DFT results

CaSrMgMoO6 (F-43m)
functional: HSE06 hybrid DFT
calculated band gap Eg: 3.47 eV

Mg3Cd4S6Se (Cm), Au substituting for Cd (site 1 of 4), 1 in 8
functional: DFT-LDA
remark: doubtful: it includes the strain energy of another functional's geometry
substitution energy E_sub: 2.40 eV